First-principles data

## PtAgF6 (C2/c)
DFT-r2SCAN results
splitting between the top valence band and the next same-spin band: 0.01 eV

## Bi2FeGaO6 (P21/c)
r²SCAN+U results
splitting between the top valence band and the next same-spin band: 0.00 eV

## NiLu2GeO6 (R-3)
r²SCAN+U results
splitting between the top valence band and the next same-spin band: 0.04 eV

## SnMnPb2Cl8 (P2/m)
r²SCAN+U+rVV10 results
splitting between the top valence band and the next same-spin band: 0.18 eV

## W2CrNaO8 (P2/c)
r²SCAN+U results
splitting between the top valence band and the next same-spin band: 0.00 eV

## PuPaCd2O8 (Cmmm)
DFT-r2SCAN results
splitting between the top valence band and the next same-spin band: 0.10 eV

## RuRhSrO6 (P312)
DFT-r2SCAN results
splitting between the top valence band and the next same-spin band: 0.12 eV

## LaInIrO6 (P-31c)
DFT-r2SCAN results
splitting between the top valence band and the next same-spin band: 0.00 eV

## Cs2VF6 (Immm)
r²SCAN+U results
splitting between the top valence band and the next same-spin band: 2.82 eV
energy spacing ΔE between the α- and β-spin valence-band tops: 2.78 eV

## TaMnSr2O6 (C2/m)
r²SCAN+U results
splitting between the top valence band and the next same-spin band: 1.45 eV

## RuNd3O7 (Amm2)
DFT-r2SCAN results
splitting between the top valence band and the next same-spin band: 0.00 eV

## TlGdSiS4 (P21)
r²SCAN+rVV10 results
splitting between the top valence band and the next same-spin band: 0.05 eV

## NiCdF5 (C2/c)
r²SCAN+U results
splitting between the top valence band and the next same-spin band: 0.00 eV

## Mo2CrTlO8 (P-3m1)
r²SCAN+U results
splitting between the top valence band and the next same-spin band: 0.04 eV

## monoclinic gadolinium niobate
DFT-r2SCAN results
splitting between the top valence band and the next same-spin band: 0.11 eV

## NpK2Br4Cl2 (C2/m)
r²SCAN+rVV10 results
splitting between the top valence band and the next same-spin band: 0.00 eV

## Mn2CaF10 (C2)
r²SCAN+U results
splitting between the top valence band and the next same-spin band: 0.06 eV

## ZrAgSi2O7 (C2)
DFT-r2SCAN results
splitting between the top valence band and the next same-spin band: 0.19 eV

## Fe2Cs4O5 (C2/c)
r²SCAN+U results
splitting between the top valence band and the next same-spin band: 0.00 eV

## CoZnF5 (C2/c)
r²SCAN+U results
splitting between the top valence band and the next same-spin band: 0.00 eV

## MgScVS4 (Imma)
DFT-r2SCAN results
splitting between the top valence band and the next same-spin band: 0.01 eV

## LaCmCl6 (P-6)
r²SCAN+rVV10 results
splitting between the top valence band and the next same-spin band: 0.00 eV

## SrLaMnFeO6 (Pmma)
r²SCAN+U results
splitting between the top valence band and the next same-spin band: 0.04 eV

## potassium hexabromoosmate (I4/mmm)
r²SCAN+rVV10 results
splitting between the top valence band and the next same-spin band: 0.43 eV